Simulation summary

1. VOs (space group Pm-3m): r2SCAN meta-GGA ε2 at 0.5 eV excluding the intraband (Drude) term 28, ε2 at 0.75 eV excluding the intraband (Drude) term 8.5, ε2 at 1 eV excluding the intraband (Drude) term 9.5, ε2 at 1.25 eV excluding the intraband (Drude) term 16, ε2 at 1.5 eV excluding the intraband (Drude) term 25, ε2 at 2 eV excluding the intraband (Drude) term 25